First-principles data

crystal  space group  system  lab value  method  calculated band gap [eV]
CrS (chromium(II) sulfide)  #14  -  -  hybrid DFT (HSE06)  1.78
C2H10AlN  P21/c  -  -  hybrid DFT (HSE06)  6.33
Y₃AuZn₂Al₃  #189  -  -  hybrid DFT (HSE06)  0.00
Mo4AlRuN2  P-6m2  2 + 2 superlattice  -  DFT (PBEsol)  0.00
BeTiIrAl  #216  -  -  B1WC  1.56
C₂₈H₂O₁₀N₂₈S₄  #2  -  -  HSE06+D3  1.67
CsKNa2Te2  P4mm  -  -  r2SCAN+rVV10  2.45
BaS (barium sulfide)  #221  6 GPa  BaS (NaCl type, Fm-3m) at ambient pressure: band gap = 3.81 eV (single crystal, 2 K, indirect, X conduction band to Γ valence band)  PBEsol+D3(BJ)  0.97